Simulation summary

compound  symmetry  system  theory  surface energy [J/m²]
Ag2 Al2 S3 Se1  C2, monoclinic  (110) surface  r2SCAN  0.50
Cd2 Hg1 Mg1 Te4  R3m, rhombohedral  (11-20) surface, 4.6 Å film  PBEsol  0.23
Ga1 S3 Sb1  Pnma, orthorhombic  (111) surface, outermost layer S, subsurface Sb, S and S  r²SCAN+rVV10  0.38
Co4 Rh1  P2_1/m, monoclinic  (20-1) surface  r2SCAN  2.23
Fe1 Ga2 Zr6  P-62m, hexagonal  (21-30) surface  r2SCAN  1.75
Co3Ni  P63/mmc  (10-10) surface  r2SCAN  2.44
N3 Na1 Zr2  P-3m1, trigonal  (01-12) surface  r2SCAN  1.25
LaCoSeO6  P312  (11-20) surface, ending in O over O and O  r²SCAN+U  1.32